| Formula | Space group | Case | Theory | Remark | Result | experimental value |
|---|---|---|---|---|---|---|
| Zr5Pb3 deposited on AlN(0001) | - | - | r²SCAN with HSE06 band edges | this method failed its lab check | electron injection barrier 1.94 eV; hole injection barrier 3.67 eV | - |
| Sr2BiTaO6 | P4mm, tetragonal | - | DFT-r2SCAN | - | formation energy per atom -2.67 eV per atom | - |
| Yb2PdGe6 | Cmce, orthorhombic | - | DFT-r2SCAN | - | Ge 4s orbital occupancy per atom 1.3; centroid of the occupied Ge 4s PDOS (E_F = 0) -8.54 eV; Ge 4p orbital occupancy per atom 2.7; centroid of the occupied Ge 4p PDOS (E_F = 0) -3.14 eV | - |
| Rb3KTl2H6 | P-3m1 | - | r²SCAN shifted to the HSE06 gap | - | calculated absorption edge offset above E_g 0.51 eV; direct absorption onset at α = 10 μm⁻¹ 3.01 eV; α_direct at λ = 589 nm 0.00 per μm; ideal solar conversion efficiency of a 0.5 micron thick PV cell without phonon-assisted absorption 5.0 % | - |
| Rb3Ag2NiCl9 | P-3m1, trigonal | - | r²SCAN+U+rVV10 | - | nearest-neighbour Ni–Cl distance 2.39 Å; nearest-neighbour Ag–Cl distance 2.52 Å; nearest-neighbour Rb–Cl distance 3.50 Å | - |
| MnAs2O6 | P-31m, trigonal | - | r²SCAN+U | - | density-of-states mass of conduction electrons 0.37 m_0; N_c at 300 K 5.7e+18 cm^-3; gap to the next-higher conduction band in the same spin channel 1.49 eV; m_h 11 m_0; density of states effective mass of holes 15 m_0; effective density of states at the valence band edge at 300 K 1.5e+21 cm^-3 | - |
| C7H8FNO2S | P2_1/c, monoclinic | - | r²SCAN+rVV10 | - | hole eff. mass (7° from [10−1]) 6.3 m_0; hole mass 21° off the ab-plane normal 8.0 m_0; m_h* along b 17 m_0 | - |
| InAlO3(21-30) slab | P6_3/mmc, hexagonal | - | r²SCAN+rVV10 | - | surface energy 1.65 J m-2 | - |
| Rb2SnAs2 | Ibam | (110) surface, ending in Rb over As, from the bulk band edges | r²SCAN+rVV10 | - | surface ionization potential (IP) 2.26 eV | - |
| C8H12ClNO2 | Cc, monoclinic | - | r²SCAN+rVV10 | - | out-of-plane hole effective mass (⊥ ab) 2.1 m_0; hole effective mass along [100] 23 m_0; m_h* along b 38 m_0 | - |
| wakefieldite (YVO4) | - | - | DFT-r2SCAN | - | shear modulus 52.8 GPa; Young's modulus 141 GPa; ν 0.33; crystal density 4.24 g/cc; hydrostatic bulk modulus 137 GPa; elastic anisotropy index Aᵁ 2.5 | Young's modulus 133 GPa, density 4.22 g/cm³ (298 K), bulk modulus 138 GPa; YVO4 (I41/amd): Poisson's ratio 0.33 (single crystal, Nd-doped) |
| La4IrCu | P21/m | - | DFT-r2SCAN | - | cell volume per atom 29.7 Å3/atom | - |